Simulation summary

Calculations on Mg6PtGa (I4/mmm) with r2SCAN meta-GGA yield an interband ε2 at 3 eV of 6.7 and an interband ε2 at 5 eV of 2.4.